Computed values

## Yb5Co4Si14 in P21/c
r2SCAN results
total magnetic moment: 0.02 μB per formula unit

## tetragonal RhPd2PtZn4 in I4/mmm
r2SCAN results
total magnetic moment: 0.00 μB per formula unit

## tetragonal CaRuO4 in I41/a
LAK results
remark: not the ground state
total magnetic moment: 2.00 μB per formula unit

## tetragonal Ba3PbF8 in I4/mmm
r2SCAN results
total magnetic moment: 0.00 μB per formula unit

## LiGa3 in I4/mmm
PBE results
total magnetic moment: 0.00 μB per formula unit

## YCo2P2 in P4/nmm
PBEsol results
total magnetic moment: 0.33 μB per formula unit

## InTiF4 in P-43m
r2SCAN results
remark: another spin order may be lower
total magnetic moment: 1.00 μB per formula unit

## trigonal Au2CrO2 in P-3m1
PBEsol+U results
remark: another spin order may be lower
total magnetic moment: 2.71 μB per formula unit

## Y2Se3 in Immm
r2SCAN results
total magnetic moment: 0.00 μB per formula unit

## LiCuPO4 in R-3
PBE results
remark: not the ground state
total magnetic moment: 0.00 μB per formula unit

## tetragonal Pt4Ni4Ga in I4/mmm
r2SCAN results
total magnetic moment: 3.68 μB per formula unit

## CaTaO2N in Cc
HSE06 results
total magnetic moment: 0.00 μB per formula unit